At the r2SCAN+U and HSE06 level, BiMn2O2(AsO4) (space group Pnma) (remark: has imaginary modes) shows an electronic dielectric constant of 3.76, a n of 1.94, a Δn of 0.121, a sub-bandgap reflectance of 0.102, a clamped-ion polarisability of 16.0 Å³ per formula unit and a frequency of the highest polar LO mode of 901 1/cm.